{"formula": "rock-salt NaF", "sg": "Fm-3m", "xc": "PBE", "cell volume [Å³]": 103.6, "number of atoms in the cell": 8}
{"formula": "fluorite-type SiO2", "xc": "non-SCC DFTB (tight binding)", "unit cell volume (12 atoms) [Å³]": 89.60}
{"formula": "La2CoAg3Si4", "sg": "C222", "xc": "PBEsol", "remark": "not the ground state", "unit cell volume [Å³]": 364.1, "number of atoms in the cell": 20, "volume per atom [Å³]": 18.21}
{"formula": "CrTiN2", "sg": "P63/mmc", "xc": "PBEsol", "cell volume (8 atoms) [Å³]": 71.43}
{"formula": "Hf3BN2", "sg": "Immm", "xc": "PET-OMAD-S (machine-learned potential)", "conventional cell volume (12 atoms) [Å³]": 145.6}
{"formula": "CuAgIn2Sb2S8", "sg": "Imm2", "xc": "r2SCAN", "unit cell volume (28 atoms) [Å³]": 623.1, "volume per atom [Å³]": 22.25}
{"formula": "HfSiO4", "sg": "P63mc", "xc": "MACE-MPA-0+D3(BJ) (machine-learned potential)", "cell volume V (12 atoms) [Å³]": 279.4}
{"formula": "Ac2AsH2Br", "sg": "P-3m1", "xc": "r2SCAN", "unit cell volume [Å³]": 139.0, "number of formula units Z": 1, "volume per atom [Å³]": 23.16}
{"formula": "TiMoP2", "sg": "P-6m2", "xc": "PBEsol", "unit cell volume (Z = 1) [Å³]": 57.52, "volume per atom [Å³]": 14.38}
{"formula": "Sr2LaNbO6", "sg": "R-3", "xc": "r2SCAN", "unit cell volume (hexagonal axes, Z = 3) [Å³]": 457.4}
{"formula": "Mg3BN3", "sg": "P4/mmm", "xc": "LDA", "unit-cell volume [Å³]": 72.13, "number of formula units Z": 1, "volume per atom [Å³]": 10.30}
{"formula": "Sr4Mn4O11", "sg": "Cmmm", "xc": "r2SCAN+U", "volume of the unit cell (38 atoms) [Å³]": 455.2, "volume per atom [Å³]": 11.98}
{"formula": "BaBiBS4", "sg": "C2/m", "xc": "PBE", "unit cell volume (Z = 4) [Å³]": 727.2, "volume per atom [Å³]": 25.97}
{"formula": "Al5PBi2Sb2", "sg": "R3m", "xc": "GAM", "cell volume V (hexagonal axes) [Å³]": 904.6, "number of atoms in the cell": 30}
{"formula": "PtSb7Te16F48", "sg": "P1", "xc": "r2SCAN+rVV10", "unit cell volume [Å³]": 1287, "number of formula units Z": 1, "volume per atom [Å³]": 17.87}
{"formula": "BiLuO3", "sg": "P3m1", "xc": "MACE-MPA-0 (machine-learned potential)", "volume of the conventional unit cell (Z = 1) [Å³]": 70.72}
{"formula": "CaZn5Se2Te4", "sg": "P3m1", "xc": "HSE06", "unit cell volume (12 atoms) [Å³]": 347.8}
{"formula": "B21O24N5", "sg": "C2", "xc": "HSE06", "unit cell volume [Å³]": 1981, "number of atoms in the cell": 100}
{"formula": "Sn3Si4C3Ge4", "sg": "R3m", "xc": "rVV10", "unit cell volume (hexagonal axes, 42 atoms) [Å³]": 808.9}
{"formula": "Mg2Al", "sg": "C2/c", "xc": "HSE06", "unit cell volume [Å³]": 243.8, "number of atoms in the cell": 12}
{"formula": "Ga2Ta3", "sg": "P4/mbm", "xc": "LDA", "unit cell volume (Z = 2) [Å³]": 158.8}
{"formula": "Ba2HfZrO6", "sg": "P4/mmm", "xc": "r2SCAN", "unit cell volume [Å³]": 146.6, "number of atoms in the cell": 10}
{"formula": "Cr6GaP", "sg": "Pm-3", "xc": "vdW-DF-cx", "unit cell volume [Å³]": 90.90, "number of formula units Z": 1}
{"formula": "MnFeGaO4", "sg": "Imma", "xc": "r2SCAN+U", "unit cell volume (Z = 4) [Å³]": 306.6}
{"formula": "TiAl2", "sg": "Cmcm", "xc": "PBEsol", "unit-cell volume (Z = 4) [Å³]": 190.0}
{"formula": "Pb2HfTiO6", "sg": "P4/mmm", "xc": "RPBE", "cell volume [Å³]": 138.1, "number of formula units Z": 1}
{"formula": "SrRhGa", "sg": "P4/nmm", "xc": "AM05", "unit cell volume (Z = 2) [Å³]": 140.7}
{"formula": "TaCo3", "sg": "P63/mmc", "xc": "PET-OMat-S (machine-learned potential)", "cell volume [Å³]": 96.03, "number of atoms in the cell": 8}
{"formula": "Ag4InSn3Sb4", "sg": "Pm", "xc": "PBEsol", "conventional cell volume [Å³]": 277.5, "number of atoms in the cell": 12}
{"formula": "K4PdP2Cl2", "sg": "Ima2", "xc": "r2SCAN+rVV10", "conventional cell volume [Å³]": 1041, "number of atoms in the cell": 36, "volume per atom [Å³]": 28.92}
{"formula": "Tm6AuSiN2", "sg": "Fm-3m", "xc": "r2SCAN", "unit cell volume (40 atoms) [Å³]": 784.8}
{"formula": "Ag2GaAl2", "sg": "P-3m1", "xc": "SevenNet-l3i5 (machine-learned potential)", "unit-cell volume (Z = 1) [Å³]": 94.55}